Simulation summary

We ran DFT-r2SCAN on hexagonal Ba5Rh3N3 in P-62m, No. 189 and found that its energy above hull is 5 meV/atom, its cohesive energy is 4.27 eV/atom, its states at Fermi level is 0.47 per eV per atom, its unenhanced Sommerfeld coefficient is 12.3 mJ/(mol K²) and its density is 6.50 g/cm³.

We ran PBEsol+DMFT on hexagonal W2Mo2CrN5 in P-6m2, No. 187 (P3m1 atomic arrangement with 18% mixed pairs) and found that its electronic heat capacity coefficient γ is 28.16 mJ/(mol K²).